DFT results

Calculations on orthorhombic ScPdAg2 (Pmmn) with r²SCAN yield a distance to the convex hull of 6 meV atom⁻¹, a cohesive energy per atom of 3.93 eV per atom, a density of states at the Fermi level of 0.42 per eV per atom, a bare Sommerfeld coefficient of 3.96 mJ/(mol K²) and a ρ_calc of 8.85 g/cm3.
With PBEsol+DMFT, we obtain for Sc3HfCo4 (Pmmm) (-0.75% biaxial strain in the (001) plane) an electronic heat capacity coefficient of 23.440 mJ/(mol K²).
With r²SCAN, we obtain for orthorhombic SrCuSn2 (Cmcm) a distance to the convex hull of 0.0 meV atom⁻¹, a cohesive energy per atom of 3.52 eV per atom, a density of states at the Fermi level of 0.33 per eV per atom, a bare Sommerfeld coefficient of 3.12 mJ/(mol K²), a ρ_calc of 6.33 g/cm3 and an energy of formation including the spin-orbit interaction of -0.467 eV per atom.
Calculations on Dy3Ni6Ga2 (Im-3m) with r²SCAN yield a vibrational entropy at 50 K of 38 J/(mol K), a vibrational entropy at 100 K of 135 J/(mol K), a vibrational entropy at 200 K of 288 J/(mol K), a vibrational entropy at 298 K of 390 J/(mol K), a vibrational entropy at 600 K of 578 J/(mol K) and a vibrational entropy at 1000 K of 716 J/(mol K).
With PBEsol+DMFT, we obtain for tetragonal V8W (I4/mmm) an electronic heat capacity coefficient of 39.312 mJ/(mol K²).
Calculations on rhombohedral EuGa2As2O7 (R32) with r²SCAN yield a vibrational entropy at 50 K of 37 J/(mol K), a vibrational entropy at 100 K of 100 J/(mol K), a vibrational entropy at 200 K of 208 J/(mol K), a vibrational entropy at 298 K of 292 J/(mol K), a vibrational entropy at 600 K of 470 J/(mol K) and a vibrational entropy at 1000 K of 616 J/(mol K).
Calculations on amorphous Hf71Al29 oxynitride with 30% N with r2SCAN+rVV10 (remark: a learned potential made the glass) yield a S_vib at T = 300 K of 2.24 k_B per atom and a zero-point vibrational energy (ZPVE) of 73.8 meV atom⁻¹.
Calculations on orthorhombic Sc3Te (Cmcm) with PET-OMAD-S (machine-learned potential) yield a lowest q = 0 optical phonon frequency ν_opt (minus sign if imaginary) of 79.17 cm⁻¹, an orientation-averaged linear thermal expansion coefficient α_L(300 K) of 13.30 ppm/K, a Grüneisen coefficient at a temperature of 300 K of 1.505, a Cp (300 K) of 96.28 J/(mol K) and a S at 298.15 K of 136.08 J/(mol K).
With r²SCAN, we obtain for orthorhombic InAlO3 (Pnma) a vibrational entropy at 50 K of 3.5 J/(mol K), a vibrational entropy at 100 K of 16.0 J/(mol K), a vibrational entropy at 200 K of 48.5 J/(mol K), a vibrational entropy at 298 K of 80.0 J/(mol K), a vibrational entropy at 600 K of 152.5 J/(mol K) and a vibrational entropy at 1000 K of 212.5 J/(mol K).
With r2SCAN+rVV10, we obtain for hexagonal KZnAs (P63/mmc) a vibrational entropy at 50 K of 15.0 J/(mol K), a vibrational entropy at 100 K of 44.1 J/(mol K), a vibrational entropy at 200 K of 87.0 J/(mol K), a vibrational entropy at 298 K of 115.2 J/(mol K), a vibrational entropy at 600 K of 166.2 J/(mol K) and a vibrational entropy at 1000 K of 204.3 J/(mol K).
With r2SCAN+rVV10, we obtain for Bi5S8 (F-43m) a distance to the convex hull of 138 meV atom⁻¹, a cohesive energy per atom of 3.17 eV per atom, a density of states at the Fermi level of 0.24 per eV per atom, a bare Sommerfeld coefficient of 7.5 mJ/(mol K²), a ρ_calc of 5.60 g/cm3 and an energy of formation including the spin-orbit interaction of -0.175 eV per atom.
With PBEsol+DMFT, we obtain for tetragonal Sr2LaRuO6 (P4/mmm) (at the lattice parameters of Sr2ScRuO6) an electronic heat capacity coefficient of 32.62 mJ/(mol K²).